{"formula": "tetragonal SnMoO4", "sg": "I4_1md, tetragonal", "xc": "N12", "remark": "not the ground state", "total spin moment per formula unit [μB]": 1.84}
{"formula": "orthorhombic CoGeF8", "sg": "Imm2, orthorhombic", "xc": "r2SCAN+U", "total spin moment per formula unit [μB]": 0.00}
{"formula": "cubic LuCo4Au", "sg": "F-43m, cubic", "xc": "HSE", "total spin moment per formula unit [μB]": 6.37}
{"formula": "orthorhombic ZrRuTe", "sg": "Pnma, orthorhombic", "xc": "r²SCAN", "total spin moment per formula unit [μB]": 0.00}
{"formula": "Li3NbO4", "sg": "Cmcm", "xc": "r2SCAN+rVV10", "total spin moment per formula unit [μB]": 0.00}
{"formula": "monoclinic CoNiIr2", "sg": "Cm, monoclinic", "xc": "r²SCAN", "total spin moment per formula unit [μB]": 0.00}
{"formula": "cubic Fe2Co2SbAs", "sg": "F-43m, cubic", "xc": "GGA-PBE", "remark": "another spin order may be lower", "total spin moment per formula unit [μB]": 7.65}
{"formula": "BaNH", "sg": "Pnma", "xc": "r²SCAN", "total spin moment per formula unit [μB]": 0.00}
{"formula": "monoclinic NaCuHfSe3", "sg": "P2_1/m, monoclinic", "xc": "r²SCAN", "total spin moment per formula unit [μB]": 0.00}
{"formula": "orthorhombic CdMn3S4", "sg": "Pmn2_1, orthorhombic", "xc": "r2SCAN+rVV10", "remark": "the magnetic order is undecided", "total spin moment per formula unit [μB]": 0.00}
{"formula": "Fe2Co3Au3", "sg": "Pmmm", "xc": "GGA-PBE", "remark": "another spin order may be lower", "total spin moment per formula unit [μB]": 10.89}
{"formula": "NaCl-type holmium monoantimonide", "xc": "r2SCAN+rVV10", "remark": "4f moments left out", "total spin moment per formula unit [μB]": 0.00}
{"formula": "hexagonal NiZn5", "sg": "P-62m, hexagonal", "xc": "r2SCAN+rVV10", "total spin moment per formula unit [μB]": 0.00}
{"formula": "hexagonal antiperovskite Ba3SbN", "xc": "r2SCAN+rVV10", "total spin moment per formula unit [μB]": 0.00}
{"formula": "tetragonal Ba2CoTaO6", "sg": "P4/mmm, tetragonal", "xc": "HSE03", "remark": "another spin order may be lower", "total spin moment per formula unit [μB]": 2.75}
{"formula": "rhombohedral Li7Mn7Ni6Ge7", "sg": "R3, rhombohedral", "xc": "r²SCAN", "total spin moment per formula unit [μB]": 28.1}